DFT results

rev-vdW-DF2 run on Pt2TaTe6 (space group C2/m) finished: cell volume = 483.5 Å³, number of formula units Z = 2